First-principles data

[GGA-PBEsol] orthorhombic intermetallic NiAl3 (Pmmm), biaxially strained by +1.6% in the (001) plane, cell otherwise fixed: density of states within about 0.2 eV of the Fermi level = 0.408 states/eV per atom, mean Fermi velocity = 7.654 10⁵ m/s, energy relative to the unstrained cell = 5.578 meV/atom, mean in-plane stress, positive in tension = 3.793 GPa